First-principles data

formula & symmetry & method & remark & net magnetic moment [μB/formula unit] \\
\hline
TiTeSe & No. 164 & r²SCAN & - & 0.00 \\
TiPdIn & No. 189 & GGA-PBEsol & doubtful & 0.16 \\
Rh3Cu2Pd & No. 189 & revPBE & another spin order may be lower & 1.35 \\
ErSBr & No. 59 & TASK & another spin order may be lower & 3.0 \\
La2CrVO6 & R-3 & PBEsol+U & not the ground state & 5.0 \\
Ti3Ta2NbFe3Ru3 & Cmm2 & r²SCAN & another spin order may be lower & 2.72 \\
NaLiCo3S4 & No. 156 & r²SCAN+rVV10 & - & 0.00 \\
KP2N3F2 & No. 31 & r²SCAN & - & 0.00 \\